Simulation summary

r2SCAN predicts that Ba3Pt8Ag (R3m) has an unscreened Drude plasma energy of 3.93 eV, a minimum unscreened plasma energy over polarizations of 3.85 eV, a lowest volume plasmon energy Ep of 11.48 eV, an αs (opaque sample) of 45 %, a VLT (10 nm film) of 23 % and a width of the hyperbolic frequency range of 0.00 eV.
r²SCAN+rVV10 predicts that Zr2Hf2PtSe10 (P3m1) (-1.5% uniaxial strain along [11-20]) has an E(ε) − E(0) of 2.194 meV/atom and a tension-positive uniaxial stress of -1.867 GPa.